First-principles data

Y3Ni2Zn9 in Immm by r²SCAN -> absorption of a small sphere in water (400 to 700 nm) 22 μm²/μm³, absorption of a small sphere in water (700 to 1350 nm) 4.4 μm²/μm³
LaCu₂GaAl in P4/nmm, No. 129 by r²SCAN -> absorption of a small sphere in water (400 to 700 nm) 24 μm²/μm³, absorption of a small sphere in water (700 to 1350 nm) 5.3 μm²/μm³